Computed values

Au4Ga3SbSr2 [P-4m2, No. 115]
functional: DFT (r2SCAN)
imaginary part of the dielectric constant due to interband transitions at 3 eV: 8.3
imaginary part of the dielectric constant due to interband transitions at 5 eV: 6.1

HfS6Zr2 [P-31m, No. 162]
functional: rev-vdW-DF2
calculated band-gap energy: 0.78 eV